Calculated properties

formula, symmetry, case, method, result
SrThI6, "P-31c, trigonal", -, DFT-HSE06, computed VBM–CBM gap 4.07 eV
Hf2Re3Fe, "P6_3/mmc, hexagonal", "double counting: fixed, kelvin: 600", PBEsol+DMFT at 600 K with a fixed double counting, "smaller of the magnetic-ion shares of the valence and conduction band edge states in DMFT, taken as 0 when no gap exists or a wide band sets it 0.0 %"